Simulation summary

Zn2MnPd2O8 (C2/m), (100) surface, ending in Zn over 4 O / r2SCAN / directionally averaged tensile surface stress -1.7 N/m
C₄RhSc₃ (C2/m), (110) facet, C termination above Sc, C and Sc / r2SCAN / directionally averaged tensile surface stress 1.1 N/m
tantalum hemicarbide (Pnnm), (110) facet, Ta termination above Ta and 2 C / r2SCAN / directionally averaged tensile surface stress 2.1 N/m
Al₅Co₆Ga (Cmmm), (021) facet, a half layer of Ga termination above Co / r2SCAN / directionally averaged tensile surface stress 1.5 N/m
FeGa₅U (P4/mmm), (001) facet, a half layer of Fe termination above 2 Ga / r2SCAN / directionally averaged tensile surface stress 0.2 N/m
Ca₂N₂Ni (I4/mmm), (110) facet, Ca2N2Ni termination above Ca2N2Ni / r2SCAN / directionally averaged tensile surface stress 1.4 N/m
Au₂Ga₄Sc₃ (C2/m), (313̄) facet, Au2Ga4Sc3 termination above Au2Ga4Sc3 / r2SCAN / directionally averaged tensile surface stress 2.3 N/m
PdSmSn (Pnma), (101) facet, Sm termination above PdSmSn / r2SCAN / directionally averaged tensile surface stress 0.5 N/m
C₄H₃KN₂O₄ (C2/c), (010) facet, O termination above H / r2SCAN+rVV10 / directionally averaged tensile surface stress 0.1 N/m
scheelite-type LuVO4 (I41/a), (101) surface, ending in Lu over O / r2SCAN / directionally averaged tensile surface stress -0.1 N/m
In₂NiY (Cmcm), (010) facet, Y termination above 2 In / r2SCAN / directionally averaged tensile surface stress 0.2 N/m
zinc tin phosphide (P4̄m2), (100) facet, a half layer of SnP termination above ZnP / r2SCAN / directionally averaged tensile surface stress 1.6 N/m